tetragonal Ti3VFe4Sb4 (I-42m, no. 121) was studied in PBEsol+DMFT at 600 K with a fixed double counting, where its share of the density of states projected onto magnetic ions at the poorer gap edge in dynamical mean-field theory (0 if there is no gap or a wide band sets it) equals 0.00 % and its electronic heat capacity coefficient by DMFT equals 95 mJ/(mol K²).